Simulation summary

| compound | space group | method | result |
|---|---|---|---|
| cubic rubidium hexabromostannate | - | r²SCAN+SOC | SOC-induced split-off energy of the valence band 0.32 eV; valence-band spin-splitting energy 0.00 meV; coefficient α of the SOC-induced valence-band spin splitting 0.00 eV Å; spin-splitting energy ΔE (CB) 0.00 meV; k-linear conduction-band spin-splitting coefficient 0.00 eV Å |
| Cu2InGaSe4 | I-4 | r²SCAN+SOC | SOC-induced split-off energy of the valence band 0.13 eV; valence-band spin-splitting energy 1 meV; coefficient α of the SOC-induced valence-band spin splitting 0.07 eV Å; spin-splitting energy ΔE (CB) 0.00 meV; k-linear conduction-band spin-splitting coefficient 0.15 eV Å |
| orthorhombic CdBeSe2 | Pna21 | r²SCAN+SOC | SOC-induced split-off energy of the valence band 0.39 eV; valence-band spin-splitting energy 0.00 meV; spin-splitting energy ΔE (CB) 0.00 meV |
| tetragonal Hf2ZrPd4Sb4 | I-42m | r²SCAN+SOC | SOC-induced split-off energy of the valence band 0.079 eV; valence-band spin-splitting energy 0.00 meV; coefficient α of the SOC-induced valence-band spin splitting 0.16 eV Å; spin-splitting energy ΔE (CB) 12 meV; k-linear conduction-band spin-splitting coefficient 0.29 eV Å |